DFT results

When V5Si3 (I4/mcm) is calculated with BLYP, the volume of the unit cell is 433.0 Å³ and the number of formula units Z is 4.

When trigonal Cd5 Hg1 Te6 (P31m) is calculated with r2SCAN meta-GGA, the unit cell volume (Z = 1) is 423.9 Å³.